Simulation summary

AgNbCl$_6$ [R3, rhombohedral] by DFT-HSE06 -> calculated band gap 2.6 eV
Li$_{17}$Nb$_3$Rh$_2$Te$_8$ [P4/nmm, tetragonal] by DFT-PBEsol -> calculated band gap 0.0 eV